compound & space group & functional & wire-grid extinction ratio at 248 nm [dB] & wire-grid transmittance at 248 nm [%] \\
\hline
KNbS$_2$ & P6$_3$/mmc, No. 194 & Meep, on r2SCAN with the gap of HSE06 & 42.1 & 38 \\
InNb$_2$O$_6$ & P4$_2$/mnm, No. 136 & Meep, on r2SCAN & 39.8 & 43 \\